Compound & Symmetry & System & Theory & Remark & Result \\
\hline
L12 ScAl3 & Pm-3m & dilute La solute & r²SCAN & it replaces Sc & heat of solution at saturation 1.30 eV; change of volume 17.8 Å³ per solute atom \\
Pd8Te & I4/mmm & single aluminum impurity atom & r²SCAN & it replaces Te & heat of solution at saturation 0.05 eV; change of volume -7.7 Å³ per solute atom \\
Ti8ON7 & Fm-3m & single gold impurity atom & r²SCAN & it replaces N & heat of solution at saturation 5.58 eV; change of volume 16.3 Å³ per solute atom \\
ZrTe & P-6m2 & dilute Mn solute & r²SCAN & it replaces Zr & heat of solution at saturation 1.29 eV; change of volume 0.5 Å³ per solute atom; solute moment 4.2 μB \\